Calculated properties

Formula & Space group & Theory & Result \\
\hline
RbLa₂Ti₂TaO₁₀ & P4mm, No. 99 & r²SCAN with spin–orbit coupling & valence-band spin-splitting energy 0.00 meV; spin-splitting energy ΔE (CB) 0.00 meV \\
KAcPo₂ & R3̄m, No. 166 & r²SCAN with spin–orbit coupling & valence-band spin-splitting energy 0.00 meV; spin-splitting parameter α of the valence band 0.00 eV Å; spin-splitting energy ΔE (CB) 0.00 meV; spin-splitting strength α in the conduction band 0.00 eV Å \\
C₁₇H₁₈BrO₂P & P1̄, No. 2 & r²SCAN with spin–orbit coupling & valence-band spin-splitting energy 0.00 meV; spin-splitting parameter α of the valence band 0.00 eV Å; spin-splitting energy ΔE (CB) 0.00 meV; spin-splitting strength α in the conduction band 0.00 eV Å \\
C₁₀H₁₀ClNO & P2₁, No. 4 & r²SCAN with spin–orbit coupling & valence-band spin-splitting energy 0.00 meV; spin-splitting energy ΔE (CB) 0.00 meV \\
rubidium silver aluminum chloride (RbAgAl₂Cl₈) & P3̄, No. 147 & r²SCAN with spin–orbit coupling & valence-band spin-splitting energy 0.00 meV; spin-splitting parameter α of the valence band 0.00 eV Å; spin-splitting energy ΔE (CB) 0.00 meV; spin-splitting strength α in the conduction band 0.00 eV Å \\
cesium potassium silver sulfide (CsK₂AgS₂) & Pnnm, No. 58 & r²SCAN with spin–orbit coupling & valence-band spin-splitting energy 0.00 meV; spin-splitting parameter α of the valence band 0.00 eV Å; spin-splitting energy ΔE (CB) 0.00 meV; spin-splitting strength α in the conduction band 0.00 eV Å \\
Rb4AgF5 & I4 & r²SCAN with spin–orbit coupling & valence-band spin-splitting energy 1 meV; spin-splitting energy ΔE (CB) 0.00 meV \\
rubidium thallium indium chloride (RbTlInCl₃) & C2/m, No. 12 & r²SCAN with spin–orbit coupling & valence-band spin-splitting energy 0.00 meV; spin-splitting parameter α of the valence band 0.00 eV Å; spin-splitting energy ΔE (CB) 0.00 meV; spin-splitting strength α in the conduction band 0.00 eV Å \\